When InGa6As6Sb [R3m] is calculated with r2SCAN, the calculated band gap is 0.0 eV.

When triclinic rubidium orthosilicate [P-1, #2] is calculated with PBEsol, the calculated band gap is 2.7 eV.

We ran PBEsol on the (010) surface plane of orthorhombic Ag$_{2}$SiTe$_{3}$ [Cmc2$_{1}$, #36] (11.4 Å thick layer) and found that its calculated band gap is 0.6 eV.

We ran HSE06 on hexagonal Nb$_{4}$InSnC$_{2}$ [P-6m2, #187] and found that its calculated band gap is 0.0 eV.

We ran PBEsol on rhombohedral Pb$_{3}$SnSTe$_{3}$ [R3m, #160] (+2% strain along the [0001] axis, no transverse cell relaxation) and found that its calculated band gap is 0.2 eV.

We ran PBE0 on Cu2SnS3 [Cc] and found that its calculated band gap is 1.4 eV.

We ran OFR2 on trigonal CaLa$_{2}$Te$_{3}$ [P-3m1, #164] (+3.6% shear deformation between [0001] and [1-100]) and found that its calculated band gap is 0.0 eV.

We ran HSE06 on CsScP2S7 [C2] and found that its calculated band gap is 3.1 eV.

When Sr3ScV2O9 [P-3m1] is calculated with HSE06, the calculated band gap is 0.8 eV.

When cubic TaCo$_{4}$Au [F-43m, #216] is calculated with vdW-DF-C09, the calculated band gap is 0.0 eV.

When orthorhombic SrPu$_{2}$S$_{4}$ [Cmcm, #63] is calculated with HSE06, the calculated band gap is 1.7 eV.

We ran r2SCAN0+SOC on rhombohedral Ga$_{2}$AlB$_{2}$P$_{5}$ [R3m, #160] and found that its calculated band gap is 2.2 eV.

When pyroxene-type BiGaO$_{3}$ is calculated with DD-RSH-CAM with spin-orbit coupling, the calculated band gap is 3.7 eV.

We ran HSE06 on Sr3LaCo2Ta2O12 [Pm] and found that its calculated band gap is 2.0 eV.

When Al$_2$GaInN$_4$ [R$\bar{3}$m] is calculated with LDA, the calculated band gap is 1.9 eV.

When Ca6Al7 [R-3m] is calculated with r2SCAN, the calculated band gap is 0.0 eV.

When monoclinic Na$_{3}$PaHf$_{2}$S$_{6}$ [C2/m, #12] is calculated with HSE06, the calculated band gap is 0.0 eV.

We ran r2SCAN on the (010) surface plane of monoclinic IrCo$_{2}$Cu$_{2}$Al$_{5}$ [C2/m, #12] (8.0 Å thick layer) and found that its calculated band gap is 0.0 eV.

We ran HSE06 on Ca2Cu2AsSb [Pmma] and found that its calculated band gap is 0.4 eV.

We ran r2SCAN+rVV10 on Cs4TeCl2 [Cmmm] and found that its calculated band gap is 1.8 eV.

We ran r2SCAN on rhombohedral Mg$_{6}$RhIn [R-3m, #166] and found that its calculated band gap is 0.0 eV.

We ran HSE06 on tetragonal Fr$_{2}$FeF$_{6}$ [I4/mmm, #139] and found that its calculated band gap is 2.1 eV.

When trigonal thallium pyrovanadate [P-3m1, #164] is calculated with HSE06, the calculated band gap is 3.2 eV.

When trigonal ScPt$_{2}$ZnGa$_{2}$ [P-3m1, #164] is calculated with r2SCAN, the calculated band gap is 0.0 eV.